Computed values

| formula | symmetry | theory | r2SCAN logarithmically averaged phonon energy ħω_log [meV] | clean-limit London penetration depth (r2SCAN) [nm] | clean-limit coherence length (r2SCAN) [nm] | r2SCAN superconducting gap anisotropy on the Fermi surface [%] | r2SCAN product λ⟨ω²⟩ of EPC constant and mean square phonon frequency [meV²] |
|---|---|---|---|---|---|---|---|
| hexagonal Hf2Zr3Ga3 intermetallic | No. 193 | DFT (r2SCAN) | 10.9 | 114 | 37 | 32 | 137 |
| orthorhombic hafnium iridium silicide HfIrSi | No. 62 | DFT (r2SCAN) | 14.1 | 95 | 30 | 23 | 336 |